Computed values

formula; space group; case; theory; remark; result
Al1 N1; -; Mo-for-Al substitution; r²SCAN with HSE06 band edges; -; "no. of unpaired e⁻ (charge +3) 0.00; no. of unpaired e⁻ (charge +2) 1; no. of unpaired e⁻ (charge +1) 2; no. of unpaired e⁻ (charge 0) 1; no. of unpaired e⁻ (charge -1) 4"
As2 Ga4 O11; P1; -; r²SCAN+D4; -; theoretical density 4.23 g/cm^3
Cu1 Ge1 Ni1 Ru1; F-43m; -; r²SCAN; -; B0 219 GPa
In2 O5 Sr2 (1 0 0); C2/m; terminated by O over SrO; r²SCAN; -; γ_surf 0.68 J/m²
Cu2 S3 Si1; Cmc2_1; -; r²SCAN with spin–orbit coupling; -; intrinsic Seebeck coefficient at 900 K -230 μV/K
As2 S1 Y3; Immm; -; r²SCAN+rVV10; -; "theoretical density 5.33 g/cm^3; decomposition energy (negative if stable) -5 meV atom⁻¹; crystal binding energy relative to isolated atoms 5.74 eV atom⁻¹; N(EF) 0.24 per eV per atom"
Al1 Ga1 S2 Se2 Yb1 (1 0 0); P4; -; r²SCAN; perhaps lowered by a distortion; γ_surf 0.50 J/m²
GaAlPAs; R3m; -3% uniaxial strain along [0001]; HSE06; -; lowest Γ-point phonon frequency excluding acoustic modes (imaginary reported as negative) 75.73 cm-1